## V-Ni-Ir compound V3Ni2Ir3 (Immm)
r2SCAN results
mean Bader charge (V): 1.23 e
mean Bader charge (Ni): -0.20 e
mean Bader charge (Ir): -1.10 e

## FrYbMnSe3 (francium ytterbium manganese selenide) (Cmcm)
r2SCAN+rVV10 results
mean Bader basin volume (Fr): 42.1 Å³
mean Bader basin volume (Yb): 15.4 Å³
mean Bader basin volume (Mn): 14.1 Å³
mean Bader basin volume (Se): 37.5 Å³

## W-Au-Bi compound W5AuBi (P3m1)
r2SCAN results
density: 16.73 g/cm³
energy above competing phases: 44 meV/atom
cohesive energy: 6.47 eV/atom
states at Fermi level: 0.41 per eV per atom

## Cu2GeSiY2 (P-6m2)
r2SCAN results
resistivity times mean free path along worst axis: 75.9 ×10⁻¹⁶ Ω m²

## BaAuIn4 (Cmcm)
r2SCAN results
plasma frequency: 4.57 eV
rms Fermi velocity: 8.55 ×10⁵ m/s
resistivity times mean free path: 21.4 ×10⁻¹⁶ Ω m²
lowest plasma frequency: 4.08 eV
highest plasma frequency: 4.89 eV
resistivity times mean free path along best axis: 19.4 ×10⁻¹⁶ Ω m²

## Sc2In2S (R-3m)
PBEsol results
volume: 22 Å³/atom

## GeSeTh (I4/mmm)
r2SCAN results
mean Bader basin volume (Th): 21.7 Å³
mean Bader basin volume (Ge): 23.2 Å³
mean Bader basin volume (Se): 27.8 Å³

## Y-Sc-Zn compound Y2ScZn6 (P6/mmm)
r2SCAN results
mean Bader charge (Y): 1.62 e
mean Bader charge (Sc): 1.55 e
mean Bader charge (Zn): -0.80 e

## Mg4MnSe4Te (I-4)
LDA results
net moment: 0.5 μB/atom

## Hf-Ni-Cu compound HfNiCu (I4mm)
r2SCAN results
states at Fermi level with spin-orbit coupling: 0.36 per eV per atom
cohesive energy with spin-orbit coupling: 5.16 eV/atom

## NdRe4Si2 (Pnnm)
r2SCAN results
states at the Fermi level: 0.40 per eV per atom

## WCo3AlCu (I4/mmm)
HSE06 results
remark: doubtful: it relaxed to a cell whose proportions differ from the given one's by over 8%
density of states within about 0.4 eV of the Fermi level: 0.348 states/eV per atom
spin polarisation near the Fermi level: -9.74 %
largest spin moment on one atom: 1.826 μB

## Ba4I2SnTe (P2/m)
r2SCAN+rVV10 results
colour CIELAB (L*): 54
colour CIELAB (a*): 3
colour CIELAB (b*): 2
colour CIELAB (C*): 4

## Ca2NiPdN (calcium nickel palladium nitride) (P4/mmm)
r2SCAN results
shear modulus: 45.8 GPa
Young's modulus: 117 GPa
Poisson ratio: 0.28
density: 4.93 g/cm³
hydrostatic bulk modulus: 81.9 GPa
universal anisotropy index: 1.2

## CoNi9Cu2 (P4/mmm)
r2SCAN results
mean Bader charge (Co): 0.24 e
mean Bader charge (Ni): -0.03 e
mean Bader charge (Cu): 0.04 e

## RbNa3Li12Si4O16 (I4/m)
r2SCAN results
electron Frohlich coupling: 3.10
electron polaron binding: 199 meV
electron polaron mass: 1.1 m_e
hole Frohlich coupling: 7.38
mean longitudinal polar phonon: 61 meV

## CS3Tl2 (C2/c)
r2SCAN+rVV10 results
energy above hull: 90 meV/atom
cohesive energy: 3.74 eV/atom
density: 6.04 g/cm³
formation energy with spin-orbit coupling: -0.085 eV/atom
measured: CS3Tl2 (phase not stated): formation enthalpy -87.9 kJ/mol, or -0.152 eV/atom (298 K)

## HfMoS3Te (P3m1)
rVV10 results
lowest optical phonon at the zone centre (negative if imaginary): 22.10 cm⁻¹

## ZnPt2RhO6 (Cmmm)
r2SCAN results
field gradient Vzz (Zn): 6.99 ×10²¹ V/m²
field gradient's asymmetry (Zn): 0.39
quadrupole coupling size (Zn): 20.6 MHz
highest NQR line (Zn): 6.02 MHz
field gradient Vzz (Rh): 7.78 ×10²¹ V/m²
field gradient's asymmetry (Rh): 0.44

## SmRuSi (P4/nmm), 99Ru Mössbauer spectrum
r2SCAN results
isomer shift against Ru metal (Ru): -0.25 mm/s
quadrupole coupling (Ru): 0.44 mm/s
field gradient Vzz (Ru): 5.71 ×10²¹ V/m²
field gradient's asymmetry (Ru): 0.00

## Ag4SeF3 (I4/mmm)
r2SCAN results
states at the Fermi level per eV per atom of its element (Ag 4d): 0.43
states at the Fermi level per eV per atom of its element (Se 4p): 1.34
states at the Fermi level per eV per atom of its element (F 2p): 0.20

## BIn3P4 (R3m)
HISS results
theoretical smallest direct gap: 0.759 eV

## Ca2N6Si2Sr3 (C2/c), p-type carriers
r2SCAN + spin-orbit coupling results
Seebeck coefficient at 300 K (doping 1e+18 per cm³): 562 μV/K
Seebeck coefficient at 300 K (doping 1e+19 per cm³): 365 μV/K
Seebeck coefficient at 300 K (doping 1e+20 per cm³): 178 μV/K
Seebeck coefficient at 300 K (doping 1e+21 per cm³): 62 μV/K

## Sr-Y-In compound SrY2In2 (P4/mbm)
r2SCAN results
magnetisation: 0.039 T
spin polarisation at Fermi level: 23 %

## KCu2VBr8 (potassium copper vanadium bromide) (P-1)
r2SCAN+rVV10 shifted to the HSE06 gap results
theoretical onset above band gap: 0.07 eV
onset of direct absorption at 10 per μm: 0.74 eV
direct absorption at 589 nm: 14 per μm
efficiency of an ideal solar cell 0.5 μm thick by direct absorption: 16.7 %

## LaPd5Al2 (I4/mmm), (100) surface, 10.4 Å film
HSE06 results
density of states within about 0.2 eV of the Fermi level: 0.359 states/eV per atom

## Sr-Au-Zn-Sn compound Sr2Au3ZnSn4 (P-4m2)
r2SCAN results
resistivity times mean free path along worst axis: 30.7 ×10⁻¹⁶ Ω m²

## RbNiAsF6 (P3)
r2SCAN+U results
site moments (Ni): 1.72 μB

## NaRbKSb (sodium rubidium potassium antimonide) (F-43m)
HLE17 results
theoretical band gap: 0.6 eV

## Ni2Te3 (nickel telluride) (R-3c)
r2SCAN results
remark: metallic, and in good metals electrons carry most of the heat
bulk over shear modulus: 2.81
longitudinal sound speed: 4.00 km/s
transverse sound speed: 1.96 km/s
mean sound speed: 2.20 km/s
Debye temperature: 236 K
minimum lattice thermal conductivity: 0.57 W/(m K)

## Fe-Ni-Pt compound FeNi4Pt4 (I4/mmm)
r2SCAN results
interband ε2 (3 eV): 12
interband ε2 (5 eV): 5.4

## Yb-Cu-Ga compound YbCu4Ga8 (I4/mmm)
r2SCAN results
remark: metallic, and in good metals electrons carry most of the heat
bulk over shear modulus: 2.47
longitudinal sound speed: 4.23 km/s
transverse sound speed: 2.17 km/s
mean sound speed: 2.43 km/s
Debye temperature: 292 K
minimum lattice thermal conductivity: 0.78 W/(m K)